[r2SCAN+U] Sc2O3 (space group R-3c, No. 167): magnetic moment per formula unit = 0.00 μB
[SCAN+rVV10] VDyO4 (space group I4_1/a, No. 88) (remark: other calculations of this phase find no net moment): net moment = 5.00 μB/formula unit
[DFT-r2SCAN] Ti3MnFe2Co2 (space group R-3m): net moment per formula unit = 5.21 μB
[DFT-r2SCAN] Zr4HfC4 (space group C2/c, No. 15): total spin moment per formula unit = 0.00 μB